{"compound": "orthorhombic AsCdPSn(011)", "space_group": "I212121", "system": "terminated by half a plane of As over Cd, from the bulk band edges", "method": "HSE06", "surface ionisation energy [eV]": 4.82}
{"compound": "tetragonal Fe3Ir", "space_group": "P4/mmm", "method": "r²SCAN", "Fe 3d partial density of states at the Fermi level per eV per Fe atom": 0.30, "Ir 5d partial density of states at the Fermi level per eV per Ir atom": 0.29}
{"compound": "tetragonal AlAu2InPt2Ti2", "space_group": "P-4m2", "method": "GGA-PBEsol", "lowest zone-center optical phonon frequency (negative if imaginary) [cm^-1]": 35.28}
{"compound": "Sc4SSe5", "space_group": "C2/m", "system": "neutral S-on-Se antisite (site 1 of 3), 30-atom cell", "method": "HSEsol", "DOS within ~0.4 eV of EF [states/eV per atom]": 0.032}
{"compound": "RaAl(BO3)F2", "space_group": "P-62c", "method": "r²SCAN", "in-plane (ab) hole effective mass [mₑ]": 4.6, "mh* (∥ c) [mₑ]": 23}
{"compound": "YGaH6", "space_group": "R-3m", "method": "WC", "DOS within ~0.2 eV of EF [states/eV per atom]": 0.096}
{"compound": "tetragonal AuInMg2", "space_group": "P4/mmm", "method": "r²SCAN", "formation energy per atom [eV per atom]": -0.33}
{"compound": "ilmenite LN", "method": "QSGW", "computed band gap [eV]": 7.00, "experiment": "LiNbO3 (R3c): optical gap = 3.9 eV (single crystal)"}
{"compound": "monoclinic AuCsCu2S2", "space_group": "C2/m", "method": "r2SCAN+rVV10", "distance between the nearest copper and sulfur atoms [Å]": 2.16, "distance between the nearest gold and sulfur atoms [Å]": 2.35, "distance between the nearest cesium and sulfur atoms [Å]": 3.52}
{"compound": "orthorhombic Mg3N3W", "space_group": "Cmcm", "method": "r²SCAN", "intraband plasma frequency [eV]": 2.60, "square root of the mean-square Fermi velocity [×10⁵ m/s]": 9.23, "bulk resistivity × electron mean free path [×10⁻¹⁶ Ω m²]": 70.2, "minimum unscreened plasma frequency [eV]": 0.38, "ωp,max [eV]": 4.47, "product of bulk resistivity and mean free path (ρ0λ) along the optimal axis [×10⁻¹⁶ Ω m²]": 23.9}
{"compound": "triclinic F4FeSn", "space_group": "P-1", "method": "r2SCAN+U", "C24 [GPa]": 8.7, "C25 [GPa]": 10.3, "C26 [GPa]": 0.8, "C34 [GPa]": 6.9, "C35 [GPa]": 16.1, "C36 [GPa]": -2.5}
{"compound": "orthorhombic CoHPO3·H2O", "space_group": "Ama2", "method": "r2SCAN+U+rVV10", "E_exf per unit area [meV Å⁻²]": 13.5}
{"compound": "tetragonal Co2Ge (dicobalt germanide)", "space_group": "P4/nmm", "system": "substitutional In on the Ge site, 1 out of 8", "method": "HSE06", "remark": "doubtful", "substitution energy [eV]": 0.92}
{"compound": "trigonal AgO6PtPu", "space_group": "P-31c", "method": "r²SCAN", "Pu 5f electron count per atom (filled states)": 4.8, "barycentre of the filled part of the Pu 5f band referenced to the valence band edge Ev [eV]": -2.83, "O 2p electron count per atom (filled states)": 4.6, "barycentre of the filled part of the O 2p band referenced to the valence band edge Ev [eV]": -4.13}
{"compound": "magnetite (ferrosoferric oxide)", "space_group": "Fd-3m", "method": "HSE06+D3", "remark": "D3 may have made this false", "spin magnetic moment of Fe [μB]": 3.98, "experiment": "ordered moment = 4 μB (powder, for Fe, 298 K, A (tetrahedral) site, room temperature uncertain)"}
{"compound": "trigonal BaBiHMg", "space_group": "P3m1", "method": "r2SCAN+rVV10", "distance between the nearest magnesium and hydrogen atoms [Å]": 1.90, "distance between the nearest barium and hydrogen atoms [Å]": 2.81, "distance between the nearest magnesium and bismuth atoms [Å]": 2.84}
{"compound": "monoclinic Co3Rh3W2", "space_group": "Pm", "method": "r²SCAN", "maximum spin moment within an atomic sphere [μB]": 1.56}
{"compound": "CuPt-ordered InGaP2", "space_group": "R3m", "system": "In vacancy", "method": "r2SCAN with HSE06 band edges", "E(-2/-3) - E_VBM [eV]": 1.14, "E_CBM - E(-2/-3) [eV]": 0.35}
{"compound": "hexagonal AlLa3S7Zn", "space_group": "P63", "system": "La-on-Zn antisite defect", "method": "r2SCAN with HSE06 band edges", "luminescence band width at 300 K for capture of a hole by the defect with charge 0 [eV]": 0.49}
{"compound": "rhombohedral CGaHf2", "space_group": "R3m", "method": "GGA-PBEsol", "lowest zone-center optical phonon frequency (negative if imaginary) [cm^-1]": 101.2}
{"compound": "BeS", "space_group": "P63mc", "system": "at 300 K", "method": "r²SCAN", "frequency below which phonons contribute 50% of κL [cm^-1]": 144, "frequency below which phonons contribute 90% of κL [cm^-1]": 257}
{"compound": "B20 GeRu", "system": "uniaxial [110] strain of -1%", "method": "SevenNet-0 (machine-learned potential)", "lowest zone-center optical phonon frequency (negative if imaginary) [cm^-1]": 67.71}
{"compound": "tetragonal NbRuTi2", "space_group": "P4/mmm", "method": "r²SCAN", "reflectivity for light of wavelength 450 nm [%]": 59, "reflectivity for light of wavelength 550 nm [%]": 56, "reflectivity for light of wavelength 633 nm [%]": 55, "reflectivity for light of wavelength 650 nm [%]": 56}
{"compound": "orthorhombic Ba2Mg2Sr", "space_group": "Cmmm", "method": "r²SCAN", "modulus of the strontium nuclear quadrupole coupling e²Qq/h [MHz]": 10.8, "highest nuclear quadrupole resonance frequency of strontium [MHz]": 1.77, "electric field gradient (EFG) Vzz at magnesium nuclei [×10²¹ V/m²]": 0.12, "electric field gradient asymmetry η at the magnesium nucleus": 0.49, "modulus of the magnesium nuclear quadrupole coupling e²Qq/h [MHz]": 0.569, "highest nuclear quadrupole resonance frequency of magnesium [MHz]": 0.164}